Compound & Theory & Si(2p) core-electron binding energy shift at the left atom [eV] & 2p core-level shift (CLS) of the right-hand silicon atom [eV] \\
\hline
Cl–Si–Si(O)–Cl surface dimer (ε = −1%) & VASP (PBE, initial state) & 0.53 & 0.88 \\
+1% strained H-Si-CH₂-Si-F dimer structure & r2SCAN ΔSCF with a full core hole & 0.40 & 1.30 \\